According to r²SCAN, Pt₃Rh₂Y (Cmmm) has a (ρλ)_max (worst transport axis) of 13.6 ×10⁻¹⁶ Ω m².

At the r²SCAN+rVV10 level, La₂CaSrSe₄ (P2/m) shows a (ρλ)_max (worst transport axis) of 28.1 ×10⁻¹⁶ Ω m².

At the r²SCAN level, In₃Ag₂Ba₃ (Cmcm) shows a (ρλ)_max (worst transport axis) of 34.6 ×10⁻¹⁶ Ω m².

According to r²SCAN, In₅PtCa₃ (P6̄2m) has a (ρλ)_max (worst transport axis) of 37.8 ×10⁻¹⁶ Ω m².

According to r²SCAN, HfNiON (P2₁/m) has a (ρλ)_max (worst transport axis) of 218 ×10⁻¹⁶ Ω m².

At the r²SCAN level, Zn7In6 (R-3m) shows a (ρλ)_max (worst transport axis) of 14.3 ×10⁻¹⁶ Ω m².

According to r²SCAN, Sc₄BSeS₂ (I4̄m2) has a (ρλ)_max (worst transport axis) of 29.2 ×10⁻¹⁶ Ω m².

At the r²SCAN+rVV10 level, BaCuSb3 (Cmcm) shows a (ρλ)_max (worst transport axis) of 167 ×10⁻¹⁶ Ω m².

According to r²SCAN, CaNi2As2 (P4/nmm) has a (ρλ)_max (worst transport axis) of 22.3 ×10⁻¹⁶ Ω m².

According to r²SCAN, Ga₉Pt₂La₃ (Immm) has a (ρλ)_max (worst transport axis) of 37.1 ×10⁻¹⁶ Ω m².

At the r²SCAN level, InRh₅Mg₆ (Immm) shows a (ρλ)_max (worst transport axis) of 24.2 ×10⁻¹⁶ Ω m².

At the r²SCAN+rVV10 level, SnCuBaSb (Cmcm) shows a (ρλ)_max (worst transport axis) of 79.9 ×10⁻¹⁶ Ω m².

At the r²SCAN+rVV10 level, BiPtBa (P6̄m2) shows a (ρλ)_max (worst transport axis) of 32.7 ×10⁻¹⁶ Ω m².

According to r²SCAN, AuPd₅Mn₄ (C2/m) has a (ρλ)_max (worst transport axis) of 42.9 ×10⁻¹⁶ Ω m².

At the r²SCAN level, PdAg₃F₈ (C222) shows a (ρλ)_max (worst transport axis) of 257 ×10⁻¹⁶ Ω m² and a spin polarization of the current of -77 %.

At the r²SCAN+rVV10 level, Bi₃Se₄ (C2/m) shows a (ρλ)_max (worst transport axis) of 113 ×10⁻¹⁶ Ω m².